Calculated properties

According to r2SCAN+rVV10 with HSE06 band edges, MoO3(100) on a ZnGa2O4(100) substrate has a valence offset (film less substrate) of -0.163 eV and a conduction offset (film less substrate) of -1.38 eV.
At the r2SCAN+rVV10 with HSE06 band edges level, Cu2O(111) on a Si(111) substrate shows a valence offset (film less substrate) of -0.57 eV and a conduction offset (film less substrate) of 0.27 eV.
At the r2SCAN+rVV10 with HSE06 band edges level, GeS(100) on a rhombohedral MoS2(0001) substrate shows a valence offset (film less substrate) of 0.52 eV and a conduction offset (film less substrate) of 0.80 eV.
According to r2SCAN+rVV10 with HSE06 band edges, cubic CdS(110) on a Cu2S(101) substrate has a valence offset (film less substrate) of -1.03 eV and a conduction offset (film less substrate) of -0.24 eV. In the lab, the interface of CdS with Cu2S shows a conduction band offset of 0 eV (in size, XPS).
According to r2SCAN+rVV10 with HSE06 band edges, CuGaS2(103) on a CuInS2(103) substrate has a valence offset (film less substrate) of -0.0517 eV and a conduction offset (film less substrate) of 0.944 eV.
According to r2SCAN+rVV10 with HSE06 band edges, YVO4(100) on a TbVO4(100) substrate (remark: 4f levels left out) has a valence offset (film less substrate) of -0.0130 eV and a conduction offset (film less substrate) of -0.0142 eV.
At the r2SCAN+rVV10 with HSE06 band edges level, Rb2S(111) on a Be2C(111) substrate shows a valence offset (film less substrate) of -2.39 eV and a conduction offset (film less substrate) of -1.34 eV.
According to r2SCAN+rVV10 with HSE06 band edges, BiFeO3(11-20) on a SnO2(100) substrate has a valence offset (film less substrate) of 0.91 eV and a conduction offset (film less substrate) of 1.43 eV.
According to r2SCAN+rVV10 with HSE06 band edges, CaO2(001) on a La2SiO5(100) substrate has a valence offset (film less substrate) of 0.41 eV.
According to r2SCAN+rVV10 with HSE06 band edges, BaO(100) on a KMnF3(100) substrate has a valence offset (film less substrate) of 0.701 eV and a conduction offset (film less substrate) of -1.15 eV.
At the r2SCAN+rVV10 with HSE06 band edges level, Pm-3m BaSnO3(110) on I4/m Ba2CaWO6(112), fit 3 shows a valence offset (film less substrate) of 0.0879 eV and a conduction offset (film less substrate) of -1.57 eV.
According to r2SCAN+rVV10 with HSE06 band edges, Bi2MgO6(110) on a rhombohedral BaTiO3(11-20) substrate has a valence offset (film less substrate) of -0.28 eV and a conduction offset (film less substrate) of -2.88 eV.